| Crystal | Space group | Functional | Remark | Result |
|---|---|---|---|---|
| C10H2I2O2S2 | P21/c | rVV10 | - | volume of the unit cell (Z = 2) 572.5 Å³; volume per atom 15.90 Å³ |
| WVGeSi3 | Cm | optB88-vdW | - | conventional cell volume 168.4 Å³; number of atoms in the cell 12 |
| SiO2 | I41/amd | MACE-MPA-0 (machine-learned potential) | - | unit cell volume 107.2 Å³; number of atoms in the cell 12 |
| In2Ga4NP4As | P1 | r2SCAN+rVV10 | - | cell volume 243.9 Å³; number of atoms in the cell 12 |
| CoMgB₄ | Pbam | r²SCAN | - | unit cell volume (Z = 4) 201.4 Å³; volume per atom 8.390 Å³ |
| KSbSe₂ | C2/c | r²SCAN | - | unit-cell volume 536.8 Å³; number of formula units Z 4 |
| ZrO₂ | Fm3̄m | vdW-DF-cx+U | - | volume of the conventional unit cell (Z = 4) 131.0 Å³; volume per atom 10.92 Å³ |
| Al3PAsSb | C2221 | BEEF-vdW | - | cell volume V 592.3 Å³; number of atoms in the cell 24; volume per atom 24.68 Å³ |
| Cu₂AgPt | P2/m | PET-OMat-S (machine-learned potential) | - | cell volume V 57.60 Å³; number of formula units Z 1 |
| Ta3V3Sn2 | R32 | r²SCAN | - | unit cell volume (hexagonal axes, 24 atoms) 407.8 Å³; volume per atom 16.99 Å³ |
| KYMo2O6 | P-6m2 | MACE-MPA-0 (machine-learned potential) | - | cell volume V (Z = 1) 136.4 Å³; volume per atom 13.64 Å³ |
| Zn₅Ni₆Ge | Immm | r²SCAN | - | unit cell volume (24 atoms) 279.8 Å³; volume per atom 11.66 Å³ |
| TaNbV3 | Cm | GGA-PBEsol | - | volume of the unit cell (Z = 2) 148.9 Å³ |
| L10 PdCo | - | AM05 | - | unit cell volume (2 atoms) 25.24 Å³ |
| HfTiS4 | Cmmm | GGA-PBE | - | unit cell volume (12 atoms) 256.8 Å³; volume per atom 21.40 Å³ |
| PdNiV₄ | P2/m | HSE | - | unit cell volume (6 atoms) 76.59 Å³; volume per atom 12.77 Å³ |
| CaSr₂Br₆ | P4₂/mnm | r2SCAN+rVV10 | - | volume of the conventional unit cell (18 atoms) 658.6 Å³; volume per atom 36.59 Å³ |
| Sb₂AsS₂ | C2/m | rVV10 | - | unit cell volume (Z = 4) 513.7 Å³ |
| BaB₂GeO₆ | R3̄ | r²SCAN | - | unit cell volume (hexagonal axes, 30 atoms) 352.0 Å³ |
| AuCdSn2 | P-3m1 | PET-OMat-S (machine-learned potential) | - | cell volume 106.5 Å³; number of atoms in the cell 4 |
| Fe3PdPtNi7 | Pmmm | HSE12s | doubtful: the cell isn't fully relaxed | unit cell volume (12 atoms) 157.8 Å³; volume per atom 13.15 Å³ |
| Ni4GeSi3 | P21/m | r²SCAN | - | unit cell volume (16 atoms) 196.0 Å³ |
| AlCoIrTa | P4mm | GGA-PBEsol | - | unit cell volume 54.15 Å³; number of atoms in the cell 4; volume per atom 13.54 Å³ |
| NaTl-type InNa | - | GGA-PBEsol | - | unit cell volume 390.9 Å³; number of formula units Z 8 |
| KMgH2(BH4) | Cm | HSE | - | unit cell volume 196.0 Å³; number of formula units Z 2 |
| Pd₂Ag₂O₇ | Imma | r²SCAN | - | conventional cell volume (Z = 4) 496.3 Å³; volume per atom 11.28 Å³ |
| Mg4La2PtCu | Amm2 | r²SCAN | - | unit cell volume 374.8 Å³; number of formula units Z 2 |
| rhombohedral AlBiO₃ | - | CHGNet 0.3.0 (machine-learned potential) | - | unit-cell volume (hexagonal axes, 30 atoms) 341.0 Å³ |
| HfMn₂O₇ | Pa3̄ | r²SCAN | - | volume of the unit cell (Z = 4) 676.0 Å³ |
| Zn₃CdTe₄ | P4̄m2 | r2SCAN+rVV10 | - | cell volume V 237.0 Å³; number of formula units Z 1 |
| In₄IrCa | Pmma | r²SCAN | - | conventional cell volume (Z = 2) 278.2 Å³ |
| YF3 | Pm-3m | SCAN | - | unit cell volume (Z = 1) 82.01 Å³ |